Computed values

Crystal & Symmetry & Theory & Result \\
\hline
HfV2C2 & R-3m & r²SCAN+rVV10+SOC & unit cell volume (hexagonal axes) 172.3 Å³; number of atoms in the cell 15 \\
InMgScY & F-43m & rev-vdW-DF2 & unit-cell volume 390.3 Å³; number of atoms in the cell 16; volume per atom 24.39 Å³ \\
V2MoAl & P4/mmm & r2SCAN & cell volume V (Z = 1) 58.16 Å³ \\
Br6CsPb2Tl & Pmn21 & PBE & conventional cell volume 769.7 Å³; number of formula units Z 2 \\